With r2SCAN+rVV10, we obtain for Ag3BiSe3 (R3c) a distance to the next valence band of 1.03 eV.
With r2SCAN+rVV10, we obtain for TlCaScBr6 (P-31c) a distance to the next valence band of 0.43 eV.
Calculations on tetragonal Fr2AgCl5 (I4mm) with r2SCAN+rVV10 yield a distance to the next valence band of 0.22 eV.
With r2SCAN+rVV10, we obtain for Rb3Na2Cl3F2 (I4/mmm) a distance to the next valence band of 0.00 eV.